Calculated properties

- cubic ZnSe (111)A contacted by cubic Au (111), lattice match 3: r²SCAN+rVV10 with HSE06 band edges (remark: this method failed a lab check: a barrier's change between two metals on one substrate) n-SBH 1.36 eV, p-SBH 0.979 eV [experiment: Au on ZnSe: Schottky barrier for electrons = 1.36 eV (298 K, vacuum-cleaved surface, photoresponse), Schottky barrier for holes = 1.34 eV (interface Fermi level above valence-band maximum)]
- Rh (001) on CaZrO3 (001): r²SCAN+rVV10 with HSE06 band edges n-SBH 2.20 eV
- Cu in contact with H-terminated diamond (110): r²SCAN with HSE06 band edges (remark: this method failed its lab check) n-SBH 4.89 eV, p-SBH 0.41 eV
- Rh (001) on AlF3 (01−12): r²SCAN+rVV10 with HSE06 band edges n-SBH 2.45 eV
- Ga2O3 on GaSb: r²SCAN with hybrid band edges (remark: a learned potential made the glass; this method failed its lab check) ΔEc (barrier for electrons) -0.024 eV, ΔEv (barrier for holes) 4.194 eV
- monoclinic In2Si2O7 (110) contacted by cubic NbRh3 (111): r²SCAN+rVV10 with HSE06 band edges (remark: this method failed a lab check: a barrier's change between two metals on one substrate) n-SBH 1.04 eV, p-SBH 3.74 eV
- IrSn in contact with InGaP2 (110): r²SCAN with HSE06 band edges (remark: this method failed its lab check) n-SBH 0.89 eV, p-SBH 0.84 eV
- monolayer MoSi2N4 on TaS2: r²SCAN+rVV10 with HSE06 band edges (remark: this method failed a lab check: a barrier's change between two contacts, against spectra) n-SBH 1.97 eV, p-SBH 0.408 eV
- 1L α-In2Se3 (octahedral In down) supported on Ti (10-10): r²SCAN+rVV10 with HSE06 band edges (remark: the sheet didn't stay whole; this method failed a lab check: a barrier's change between two contacts, against spectra) n-SBH -0.284 eV, p-SBH 1.82 eV
- rhombohedral AlF3 (0001) contacted by hexagonal Tc (0001): r²SCAN+rVV10 with HSE06 band edges (remark: this method failed a lab check: a barrier's change between two metals on one substrate) n-SBH 4.30 eV, p-SBH 6.44 eV
- Fm-3m Cu(100) on I-4 ZnIn2Se4(100): r²SCAN+rVV10 with HSE06 band edges (remark: this method failed a lab check: a barrier's change between two metals on one substrate) n-SBH 0.595 eV, p-SBH 1.22 eV
- Rh (111) on La2SiO5 (100): r²SCAN+rVV10 with HSE06 band edges n-SBH 3.11 eV